LiYbNb2O6F [I-4m2] / r²SCAN / spin polarization of the current: 19 %